Crystal; Symmetry; System; Theory; Remark; Mean electron mass [m_e]
Zn3AsBr3; Pm; -; DFT (LDA); -; 0.16
Zn6S5Se; P31m; -; DFT-PBEsol; -; 0.16
CaPt(PO4)2; P-3; -; DFT-r2SCAN; -; 7.80
KNaCu2Se2; P-3m1; -; r²SCAN+D4; -; 0.10
Al2Sn2Si2O11; P-1; -; r²SCAN+D3(BJ); -; 0.51
NbCoSi; F-43m; -; DFT-r2SCAN; -; 0.23
magnesium arsenate (Mg3(AsO4)2); I-4; -; DFT-r2SCAN; -; 0.44
RbAg2VS4; Ama2; -; r²SCAN+rVV10; -; 5.00
beta-lithium sulfate; P21/c; -; DFT-r2SCAN; -; 0.64
Cu2HgGeTeSe3; Cm; -; HSE06 with spin–orbit coupling; -; 0.07
MnPtH6; R-3; -; DFT-PBEsol; doubtful: the gap is so narrow that the bands may be inverted; 0.81
Nb2Co2GaBi; I-42d; -; HSE12s; -; 0.80
MgHgSe2; C2/m; -; r²SCAN+rVV10; -; 0.40
Tl3BiSe3; R3m; -; DFT (LDA); -; 0.33
NiSeO2; P1; -; r²SCAN+U; -; 1.90
Li7Fe5O12; C2; -; r²SCAN+U; -; 7.90
C15H14ClN5O4; C2/c; -; r²SCAN+rVV10; -; 6.20
strontium hafnium sulfide (SrHfS3); R-3; -; DFT (LDA); -; 0.86
NaErO2; R-3m; -; DFT-r2SCAN; -; 0.42
EuHfS3; Pnma; -; DFT-r2SCAN; -; 0.62
BaSrPF; P4/nmm; -; DFT (LDA); -; 0.71
AgBC4PN3; R3m; +2.4% uniaxial strain along [11-20]; r²SCAN+D3(BJ); doubtful; 3.29
Al2B4As3PSb2; Cm; -3% uniaxial strain along [010]; DFT-r2SCAN; -; 0.30
Y5ScN6; C2/m; -; DFT-r2SCAN; -; 0.23
Sr10N5Br4Cl; R-3m; -; DFT-r2SCAN; -; 0.64
Zn3Sc2O6; R3m; -; DFT (LDA); -; 0.32
Tl2ZnSiSe4; I-42m; -; r²SCAN+rVV10; -; 0.33
(NH4)2Cd3(SO4)3(OH)2·2H2O; Cmc21; -; r²SCAN+rVV10; -; 0.56
Li2SiAs2; Ibam; -; DFT-r2SCAN; -; 0.40
In8SbAs7; F-43m; -; HSE06 with spin–orbit coupling; -; 0.02
CdZn3O4; R-3m; -; DFT-r2SCAN; -; 0.19
SnBiSbTe4; P2/m; sheet, 1 layer; SG4; -; 0.10